Mg14Ti7O12N9 [P-3m1] | DFT-PBEsol | cell volume (Z = 1): 394.4 Å³
Ni-Cu-Zn compound Ni₃Cu₄Zn [C2/m, #12] | DFT-r2SCAN | cell volume: 179.2 Å³ | number of atoms in the cell: 16 | volume per atom: 11.20 Å³
BeCd₃S₂Se₂ [R3m, #160] | DFT (LDA) | cell volume (hexagonal axes, Z = 3): 550.0 Å³
O₉P₂Si₂ [R3̄, #148] | DFT-r2SCAN | cell volume (hexagonal axes, Z = 3): 500.4 Å³ | volume per atom: 12.83 Å³
Sc-Pd-Ga-Sn compound Sc₆Pd₂Ga₃Sn [I4mm, #107] | DFT-PBEsol | cell volume: 447.1 Å³ | number of atoms in the cell: 24 | volume per atom: 18.63 Å³
rock salt scandium mononitride [Fm3̄m, #225] | DFT (LDA) | cell volume (8 atoms): 87.15 Å³ | volume per atom: 10.89 Å³
Zn-Pb compound ZnPb [Pmma, #51] | BLYP | cell volume (4 atoms): 112.2 Å³ | volume per atom: 28.05 Å³
trimagnesium dinitride (Mg₃N₂) [P3̄m1, #164] | DFT-HSE06 | cell volume (Z = 1): 56.90 Å³
yttrium aluminum carbide YAlC [Cmcm, #63] | DFT-PBEsol | cell volume: 191.5 Å³ | number of atoms in the cell: 12
I₂O₂Re [I4/mmm, #139] | DFT-PBE | cell volume: 250.4 Å³ | number of atoms in the cell: 10
IrRhPt2 [P3m1] | DFT-r2SCAN | cell volume: 58.71 Å³ | number of formula units Z: 1
Sn2Hg2ZnS5 [R3m] | HISS+SOC | cell volume (hexagonal axes, 30 atoms): 830.3 Å³
Cd3ZnTe4 [Pmm2] | WC | cell volume: 258.0 Å³ | number of formula units Z: 1
tantalum(II) oxide (TaO) [R3̄m, #166] | DFT-PBEsol | cell volume (hexagonal axes): 65.10 Å³ | number of formula units Z: 3 | volume per atom: 10.85 Å³
C₄Si₃Ti [Amm2, #38] | MACE-MPA-0 (machine-learned potential) | cell volume (Z = 2): 179.2 Å³
Zr-W compound Zr₄W [I4/m, #87] | GAM | cell volume: 217.5 Å³ | number of formula units Z: 2